Calculated properties

When AlAsSiO (P4/nmm) is calculated with PBEsol, the computed energy gap is 0.0 eV.
When alpha-GdB3O6 is calculated with r2SCAN, the E_hull is 2 meV per atom, the energy of cohesion is 6.91 eV per atom and the volumetric mass density is 4.84 g/cm³.